Simulation summary

Formula  Symmetry  System  Method  Remark  Result
Ba2TmInSe5  Cmc21  -  r²SCAN+rVV10  4f levels left out  Psp 28.0 μC/cm2; upper bound on the polarization switching barrier 154 meV per atom; upper bound on the polar well depth 154 meV per atom; upper limit on the intrinsic ferroelectric switching field Esw 72.2 MV/cm; energy difference ΔE (non-polar reference minus polar structure) 154 meV per atom
Bi2 I3 Sb1 Sr6  C2/m, No. 12  -  r²SCAN+rVV10  -  formation energy relative to the convex hull 13 meV per atom; cohesive energy of the solid 3.50 eV atom⁻¹; calculated density 5.01 g/cm3; ΔEf with SOC -1.490 eV atom⁻¹
B1 Li3 O8 P2  P-1, No. 2  -  r²SCAN  -  αe 2.61; electron polaron binding energy 227 meV; e⁻ polaron eff. mass 1.0 m₀; Fröhlich electron-phonon coupling parameter for holes 9.78; average energy of the polar longitudinal-optic modes 84 meV
Al3 Ga2 Zn2  C2/m, No. 12  -  HSE03  -  theoretical band-gap energy 0.00 eV
CrB-type ZrAl  -  -  r²SCAN  -  spectral width of the hyperbolic region 0.00 eV; metric chroma (C*) 3; lightness L* 74; CIELAB a* 2; CIELAB b* 2; smallest principal value of ħω_p 3.31 eV
K2 S1 Se1 Tl1  P2_1/m, No. 11  -  r²SCAN+rVV10  -  closest Tl–S contact distance 2.57 Å; closest Tl–Se contact distance 2.81 Å; closest K–S contact distance 3.13 Å
Li4WO5  P-1  -  r²SCAN  -  ⟨V_Bader⟩(Li) 2.9 Å^3; ⟨V_Bader⟩(W) 8.5 Å^3; ⟨V_Bader⟩(O) 13.7 Å^3
CaRhGe2  Immm  -  r²SCAN  -  small-sphere absorption in water over the 400–700 nm range 20 μm²/μm³; small-sphere absorption in water over the 700–1350 nm range 7.1 μm²/μm³
CaNiPaS4  P21/m  -  r²SCAN  -  absolute value of the nuclear quadrupole coupling constant of nickel 25.4 MHz; highest-frequency Ni NQR line 13.1 MHz
Ac1 Fe1 H6 Li1  P3m1, No. 156  under uniaxial strain of -0.5% in the [0001] direction  HSE06+BSE  -  lowest direct exciton binding energy 0.655 eV
C1 Se1 Y2  R3m, No. 160  -  B3PW91  -  theoretical band-gap energy 1.41 eV
Ag5 La1  P6/mmm, No. 191  -  r²SCAN  -  density of electronic states at εF 0.52 per eV per atom
InSe/GaSe heterobilayer  -  -  r²SCAN+rVV10  -  interlayer binding energy 11.74 meV Å⁻²; interface spacing 3.525 Å; interface dipole Δ 0.042 eV
Al3 Fe4 Ti1  P4/mmm, No. 123  -  r²SCAN  -  ⟨V_Bader⟩(Ti) 9.3 Å^3; ⟨V_Bader⟩(Fe) 17.4 Å^3; ⟨V_Bader⟩(Al) 6.6 Å^3
Pm-3n Cr3Si(100) on P63/mmc Sm(0001), fit 2  -  -  r²SCAN+rVV10  -  separation work 3.46 J m-2; minimum atom–atom distance between film and substrate 2.86 Å; contact potential across the interface 1.55 eV
F6 Ir1 La1  Fm-3m, No. 225  -  r²SCAN  has imaginary modes  highest polar longitudinal optical phonon frequency 606 cm⁻¹
La3InS6  P21212  -  r²SCAN  -  average on-site IFC (La) 118 N/m; average on-site IFC (In) 127 N/m; average on-site IFC (S) 96 N/m
Cl6 Cu1 Fr2 Y1  Fm-3m, No. 225  -  r²SCAN+rVV10  -  mean atoms-in-molecules (AIM) charge on Fr 0.88 e; mean atoms-in-molecules (AIM) charge on Y 2.15 e; mean atoms-in-molecules (AIM) charge on Cu 0.73 e; mean atoms-in-molecules (AIM) charge on Cl -0.77 e
Mg1 Se2  Pnnm, No. 58  neutral antisite selenium on the magnesium sublattice (Se_Mg), 24-atom host supercell  r²SCAN  -  average outward displacement of the defect's nearest neighbors 0.173 Å; maximum change in position of a host atom 0.621 Å
O4 Se3 Sr4  Pm, No. 6  chlorine-on-oxygen substitution (Cl_O), 1b (0.67, 0.5, 0.33)  HSE  -  E(+1/−1) - E_VBM 2.29 eV; E_CBM - E(+1/−1) 1.06 eV
P2 S6 Sr2  P2_1/c, No. 14  at 600 kelvin  r²SCAN  -  upper cut-off frequency enclosing 50% of the integrated spectral thermal conductivity κ(ω) for 100 nm grains 38 cm⁻¹; upper cut-off frequency enclosing 90% of the integrated spectral thermal conductivity κ(ω) for 100 nm grains 86 cm⁻¹
Ni6Pt5  P1  -  r²SCAN  -  modulus of rigidity 86.6 GPa; Young's modulus of elasticity 229 GPa; Poisson's ratio (μ) 0.32; calculated density 15.4 g/cm3; hydrostatic bulk modulus 215 GPa; universal elastic anisotropy index 0.50
Ba2TmRuO6  Fm-3m  -  r²SCAN  -  Ba 5p orbital occupancy per atom 5.9; occupied Ba 5p band centre relative to the VBM -11.25 eV; Tm 5d orbital occupancy per atom 1.4; occupied Tm 5d band centre relative to the VBM -3.28 eV; Ru 4d orbital occupancy per atom 5.5; occupied Ru 4d band centre relative to the VBM -4.22 eV
NaAuF4  I4/mcm  -  r²SCAN  -  mean atoms-in-molecules (AIM) charge on Na 0.92 e; mean atoms-in-molecules (AIM) charge on Au 1.56 e; mean atoms-in-molecules (AIM) charge on F -0.62 e
Hf3CuSi3  C2/m  -  r²SCAN  -  bulk modulus 163 GPa
Be1 Rb2 Se4 Si1  Fddd, No. 70  -  HSE  -  theoretical band-gap energy 3.28 eV
quadruple perovskite YCu3Fe4O12  Im-3, No. 204  -  r²SCAN+U  -  vibrational free energy F_vib at T = 50 K 67 meV per atom; vibrational free energy F_vib at T = 100 K 66 meV per atom; vibrational free energy F_vib at T = 200 K 59 meV per atom; vibrational free energy F_vib at T = 298 K 44 meV per atom; vibrational free energy F_vib at T = 600 K -37 meV per atom; vibrational free energy F_vib at T = 1000 K -201 meV per atom
LaScTe2  R3m  -  r²SCAN+rVV10  -  Vzz(Sc) -0.98 ×10²¹ V/m²; EFG asymmetry parameter η at the Sc site 0.00; absolute value of the nuclear quadrupole coupling constant of scandium 5.22 MHz; highest-frequency Sc NQR line 1.12 MHz
B2 Ca1 Rh3  P6/mmm, No. 191  at 600 kelvin  r²SCAN  -  median group speed of heat-carrying modes in the direction of best heat conduction 3.3 km/s; median phonon scattering time for heat-carrying modes in the direction of best heat conduction 4.3 ps
Ac1 Cr1 O6 Os1  P312, No. 149  -  r²SCAN+U  -  cell volume per atom 13.8 Å³/atom
Mn1 Nb1 Ta4  P4/mmm, No. 123  -  r²SCAN  -  modulus of rigidity 76.0 GPa; Young's modulus of elasticity 203 GPa; Poisson's ratio (μ) 0.34; calculated density 14.4 g/cm3; hydrostatic bulk modulus 210 GPa; universal elastic anisotropy index 0.05
In3 La1 Te6 Y2  C2/m, No. 12  holes  r²SCAN with spin–orbit coupling  The undoped crystal's own electrons and holes change the coefficient by 10 μV/K or more up to 10¹⁸ per cm³ at 300 K, up to 10¹⁹ at 600 K and up to 10¹⁹ at 900 K, and the second set's often at heavier doping and lower temperature too. Those values hang on the gap, and on giving electrons and holes the same relaxation time. r2SCAN usually makes a gap too narrow. HSE06 gives these bands a gap of 0.28 eV  Seebeck coefficient at 300 K and a carrier concentration of 1e+18 cm⁻³ 231 μV/K; Seebeck coefficient at 300 K and a carrier concentration of 1e+19 cm⁻³ 107 μV/K; Seebeck coefficient at 300 K and a carrier concentration of 1e+20 cm⁻³ 30 μV/K